First-principles data

r²SCAN gives Al$_{3}$Sc$_{2}$Zn$_{4}$ (space group Cmce) an ε″ (interband, 0.5 eV) of 97, an ε″ (interband, 0.75 eV) of 50, an ε″ (interband, 1 eV) of 41, an ε″ (interband, 1.25 eV) of 33, an ε″ (interband, 1.5 eV) of 25 and an ε″ (interband, 2 eV) of 23.

r²SCAN predicts that PtScYZn (space group F$\bar{4}$3m) has an ε″ (interband, 0.5 eV) of 127, an ε″ (interband, 0.75 eV) of 55, an ε″ (interband, 1 eV) of 22, an ε″ (interband, 1.25 eV) of 11, an ε″ (interband, 1.5 eV) of 9.3 and an ε″ (interband, 2 eV) of 6.6.

r²SCAN predicts that Gd2Mn3Cu9P7 (space group P-6) has an ε″ (interband, 3 eV) of 15 and an ε″ (interband, 5 eV) of 8.7.

r²SCAN predicts that GaNi$_{4}$Si$_{3}$Y$_{2}$ (space group P$\bar{4}$m2) has an ε″ (interband, 3 eV) of 8.9 and an ε″ (interband, 5 eV) of 8.0.

r²SCAN predicts that Mg6Ag2In (space group Immm) has an ε″ (interband, 0.5 eV) of 151, an ε″ (interband, 0.75 eV) of 106, an ε″ (interband, 1 eV) of 74, an ε″ (interband, 1.25 eV) of 49, an ε″ (interband, 1.5 eV) of 32 and an ε″ (interband, 2 eV) of 15.

r²SCAN predicts that AlGa$_{3}$Zn$_{3}$ (space group R$\bar{3}$) has an ε″ (interband, 3 eV) of 6.8 and an ε″ (interband, 5 eV) of 1.1.

r²SCAN gives CaLaRu$_{2}$Si$_{2}$ (space group P4mm) an ε″ (interband, 3 eV) of 9.1 and an ε″ (interband, 5 eV) of 8.8.

r²SCAN gives HfZn$_{3}$ (space group Cmcm) an ε″ (interband, 3 eV) of 14 and an ε″ (interband, 5 eV) of 12.

r2SCAN+rVV10 predicts that GeNbTe (space group P4/nmm) has an ε″ (interband, 3 eV) of 14 and an ε″ (interband, 5 eV) of 17.

r²SCAN gives HfPScTe (space group R3m) an ε″ (interband, 3 eV) of 12 and an ε″ (interband, 5 eV) of 8.8.

r²SCAN predicts that Al$_{2}$CuPd$_{8}$ (space group C2/m) has an ε″ (interband, 0.5 eV) of 52, an ε″ (interband, 0.75 eV) of 47, an ε″ (interband, 1 eV) of 43, an ε″ (interband, 1.25 eV) of 32, an ε″ (interband, 1.5 eV) of 25 and an ε″ (interband, 2 eV) of 17.

r²SCAN predicts that CaNiAg (space group Imma) has an ε″ (interband, 0.5 eV) of 68, an ε″ (interband, 0.75 eV) of 61, an ε″ (interband, 1 eV) of 40, an ε″ (interband, 1.25 eV) of 29, an ε″ (interband, 1.5 eV) of 22 and an ε″ (interband, 2 eV) of 17.

r²SCAN gives CoMgNiTi (space group F$\bar{4}$3m) an ε″ (interband, 0.5 eV) of 38, an ε″ (interband, 0.75 eV) of 19, an ε″ (interband, 1 eV) of 21, an ε″ (interband, 1.25 eV) of 21, an ε″ (interband, 1.5 eV) of 24 and an ε″ (interband, 2 eV) of 26.

r²SCAN predicts that Fe3Ni (space group I4/mmm) has an ε″ (interband, 3 eV) of 13 and an ε″ (interband, 5 eV) of 6.0.

r²SCAN gives Cu$_{6}$NiPt (space group P4/mmm) an ε″ (interband, 0.5 eV) of 24, an ε″ (interband, 0.75 eV) of 35, an ε″ (interband, 1 eV) of 39, an ε″ (interband, 1.25 eV) of 31, an ε″ (interband, 1.5 eV) of 26 and an ε″ (interband, 2 eV) of 17.

r2SCAN+U gives Cu$_{2}$F$_{3}$ (space group Imm2) an ε″ (interband, 3 eV) of 0.73 and an ε″ (interband, 5 eV) of 0.56.

r²SCAN predicts that LaMgCuSn2 (space group I-4m2) has an ε″ (interband, 0.5 eV) of 37, an ε″ (interband, 0.75 eV) of 25, an ε″ (interband, 1 eV) of 20, an ε″ (interband, 1.25 eV) of 21, an ε″ (interband, 1.5 eV) of 18 and an ε″ (interband, 2 eV) of 22.

r²SCAN predicts that GaLa$_{4}$Pd$_{12}$ (space group Im$\bar{3}$m) has an ε″ (interband, 3 eV) of 16 and an ε″ (interband, 5 eV) of 9.5.

r²SCAN predicts that BaRh$_{2}$Si$_{2}$ (space group I4/mmm) has an ε″ (interband, 0.5 eV) of 25, an ε″ (interband, 0.75 eV) of 26, an ε″ (interband, 1 eV) of 19, an ε″ (interband, 1.25 eV) of 19, an ε″ (interband, 1.5 eV) of 22 and an ε″ (interband, 2 eV) of 12.

r²SCAN gives CuLa$_{8}$Zn$_{2}$ (space group C2/m) an ε″ (interband, 3 eV) of 8.4 and an ε″ (interband, 5 eV) of 4.7.

r²SCAN gives CuZn$_{13}$ (space group C2/m) an ε″ (interband, 0.5 eV) of 154, an ε″ (interband, 0.75 eV) of 86, an ε″ (interband, 1 eV) of 67, an ε″ (interband, 1.25 eV) of 68, an ε″ (interband, 1.5 eV) of 56 and an ε″ (interband, 2 eV) of 35.

r²SCAN gives Cu$_{2}$Mg$_{2}$Pt$_{3}$ (space group Cmmm) an ε″ (interband, 3 eV) of 11 and an ε″ (interband, 5 eV) of 5.5.

r2SCAN+rVV10 predicts that PdPtTe$_{4}$ (space group P2/m) has an ε″ (interband, 0.5 eV) of 85, an ε″ (interband, 0.75 eV) of 51, an ε″ (interband, 1 eV) of 43, an ε″ (interband, 1.25 eV) of 38, an ε″ (interband, 1.5 eV) of 36 and an ε″ (interband, 2 eV) of 26.

r²SCAN gives NbSb$_{2}$Si$_{2}$Ti (space group P4mm) an ε″ (interband, 3 eV) of 24 and an ε″ (interband, 5 eV) of 17.

r2SCAN+rVV10 gives Ba$_{3}$Te$_{4}$Y (space group Cmmm) an ε″ (interband, 3 eV) of 3.9 and an ε″ (interband, 5 eV) of 7.3.

r²SCAN predicts that ordered Sr$_{0.5}$Ca$_{0.5}$Au$_{5}$ (space group Pmmm) has an ε″ (interband, 0.5 eV) of 50, an ε″ (interband, 0.75 eV) of 16, an ε″ (interband, 1 eV) of 11, an ε″ (interband, 1.25 eV) of 8.7, an ε″ (interband, 1.5 eV) of 8.3 and an ε″ (interband, 2 eV) of 13.

r2SCAN+rVV10 gives Bi$_{8}$La$_{4}$Pd$_{3}$ (space group P$\bar{4}$m2) an ε″ (interband, 3 eV) of 12 and an ε″ (interband, 5 eV) of 7.5.

r²SCAN gives YZn$_{3}$Zr$_{2}$ (space group P4/mmm) an ε″ (interband, 3 eV) of 13 and an ε″ (interband, 5 eV) of 6.5.

r2SCAN+rVV10 predicts that Bi$_{2}$In$_{3}$Sr$_{2}$ (space group C2/m) has an ε″ (interband, 0.5 eV) of 45, an ε″ (interband, 0.75 eV) of 36, an ε″ (interband, 1 eV) of 37, an ε″ (interband, 1.25 eV) of 29, an ε″ (interband, 1.5 eV) of 24 and an ε″ (interband, 2 eV) of 19.

r2SCAN+rVV10 predicts that PaSe$_{5}$ (space group Cmcm) has an ε″ (interband, 3 eV) of 7.6 and an ε″ (interband, 5 eV) of 5.0.

r²SCAN predicts that SrNi2Al5 (space group Immm) has an ε″ (interband, 0.5 eV) of 46, an ε″ (interband, 0.75 eV) of 44, an ε″ (interband, 1 eV) of 33, an ε″ (interband, 1.25 eV) of 25, an ε″ (interband, 1.5 eV) of 18 and an ε″ (interband, 2 eV) of 16.

r²SCAN gives MoNbTaTi (space group Imm2) an ε″ (interband, 0.5 eV) of 99, an ε″ (interband, 0.75 eV) of 59, an ε″ (interband, 1 eV) of 44, an ε″ (interband, 1.25 eV) of 34, an ε″ (interband, 1.5 eV) of 31 and an ε″ (interband, 2 eV) of 20.